| Crystal | Symmetry | Method | Remark | Result |
|---|---|---|---|---|
| Ga3As2Sb | P3m1 | DFT-PBE | - | unit cell volume (Z = 1) 155.8 Å³ |
| ordered Ge0.25Si0.75O2 | C2/m | DFT-PBE | - | unit cell volume 202.7 Å³; number of atoms in the cell 24; volume per atom 8.448 Å³ |
| H2TaVS6 | R3 | DFT (LDA) | - | unit cell volume (hexagonal axes) 438.0 Å³; number of atoms in the cell 30 |
| SrMn2O3 | Immm | r²SCAN+U | - | unit cell volume 157.4 Å³; number of formula units Z 2 |
| Ge3Sn | P3m1 | DFT-PBEsol | - | unit cell volume 205.1 Å³; number of formula units Z 2 |
| TiIrCu2 | P4/nmm | DFT-HSE06 | - | unit cell volume 108.5 Å³; number of atoms in the cell 8 |
| IrGe | Pnma | revTPSS | - | unit cell volume 122.1 Å³; number of formula units Z 4; volume per atom 15.26 Å³ |
| Mn2OF2 | P-1 | r²SCAN+U | - | unit cell volume (Z = 2) 131.2 Å³; volume per atom 13.12 Å³ |
| ThS | Fm-3m | vdW-DF-cx | - | unit cell volume 182.5 Å³; number of atoms in the cell 8 |
| Cu2In3 | P-3m1 | r²SCAN+SOC | - | unit cell volume (Z = 1) 96.01 Å³; volume per atom 19.20 Å³ |
| NaLi2PBr6 | R-3 | PBEsol+D3(BJ) | - | unit cell volume (hexagonal axes) 717.3 Å³; number of atoms in the cell 30 |
| Sc2TlP | R-3m | DFT-r2SCAN | - | unit cell volume (hexagonal axes, 12 atoms) 264.1 Å³ |
| Fe14CoNi | I4/mmm | DFT-PBEsol | - | unit cell volume 351.8 Å³; number of formula units Z 2 |
| CsRb3Gd4O8 | R-3m | MACE-MPA-0 (machine-learned potential) | - | unit cell volume (hexagonal axes) 888.8 Å³; number of formula units Z 3; volume per atom 18.52 Å³ |
| LaMgRh | Pnma | DFT-r2SCAN | - | unit cell volume 541.9 Å³; number of formula units Z 8 |
| Mg7O6(OH)F | P-3m1 | r²SCAN+rVV10 | - | unit cell volume 292.2 Å³; number of atoms in the cell 32 |
| PtNi3B2 | Fmm2 | DFT-r2SCAN | - | unit cell volume 229.1 Å³; number of atoms in the cell 24; volume per atom 9.548 Å³ |
| WAlO4 | P-3m1 | DFT-HSE06 | - | unit cell volume (Z = 2) 187.1 Å³ |
| PmScSiO5 | P-1 | r²SCAN+rVV10 | - | unit cell volume (Z = 4) 390.4 Å³ |
| Mn4N | Pm-3m | DFT-r2SCAN | doubtful | unit cell volume 63.14 Å³; number of atoms in the cell 5 |
| Ca3Co4Sn13 | Pm-3n | DFT-r2SCAN | - | unit cell volume (40 atoms) 875.2 Å³ |
| BC3N | P3m1 | DFT-r2SCAN | - | unit cell volume 760.8 Å³; number of formula units Z 16; volume per atom 9.510 Å³ |
| ordered GaAs0.5Sb0.5 | I-42d | DFT-r2SCAN | - | unit cell volume 410.2 Å³; number of atoms in the cell 16 |
| Pd7InTe2 | I4/mmm | DFT-r2SCAN | - | unit cell volume (Z = 2) 365.4 Å³ |
| HgHfTiAg | Cmm2 | HISS+SOC | - | unit cell volume 152.9 Å³; number of formula units Z 2; volume per atom 19.11 Å³ |
| ordered CoAuIn1.5Al1.5 | Pm | DFT-PBE | - | unit cell volume (10 atoms) 180.4 Å³; volume per atom 18.04 Å³ |
| Fe4Co3MnB4 | Amm2 | DFT-PBEsol | - | unit cell volume (24 atoms) 205.1 Å³ |
| ZrWSe4 | Pc | PET-MAD-S 1.6 (machine-learned potential) | - | unit cell volume (Z = 2) 267.0 Å³ |
| Ce3MnBi5 | P63/mcm | DFT-PBE | - | unit cell volume 518.4 Å³; number of atoms in the cell 18 |
| Be2Zn3SSe4 | R3m | DFT-r2SCAN | - | unit cell volume (hexagonal axes, 30 atoms) 596.6 Å³ |
| Ag2PdO3 | Cm | DFT-r2SCAN | - | unit cell volume 321.1 Å³; number of atoms in the cell 24; volume per atom 13.38 Å³ |
| V2Se3 | P-31c | DFT-r2SCAN | - | unit cell volume 407.6 Å³; number of atoms in the cell 20 |